Computed values

Task: estimate the r²SCAN result for amorphous tungsten-yttrium-aluminum-tantalum (51 at.% W, 20 at.% Y, 17 at.% Al and 12 at.% Ta) (remark: a learned potential made the glass; some cells are partly ordered; not converged).
Answer: absolute thermoelectric power at room temperature 2.3 uV/K

Q: What does r²SCAN give for amorphous zirconium-tungsten-silicon (67 at.% Zr, 21 at.% W and 12 at.% Si) (remark: a learned potential made the glass; not converged)?
A: The absolute thermoelectric power at room temperature is 2.6 uV/K.

Task: estimate the r²SCAN result for amorphous Zr80Cu20 (remark: a learned potential made the glass; not converged).
Answer: absolute thermoelectric power at room temperature 3.6 uV/K

Q: What does r²SCAN give for amorphous zirconium-silicon (78 at.% Zr and 22 at.% Si) (remark: a learned potential made the glass; not converged)?
A: The absolute thermoelectric power at room temperature is 1.6 uV/K.